First-principles data

We ran PET-MAD-S 1.6 (machine-learned potential) on La6As2SbBi3 (space group C2/m) (at 6 GPa) (remark: without LO-TO splitting) and found that its top zone-centre optical mode is 163 cm-1.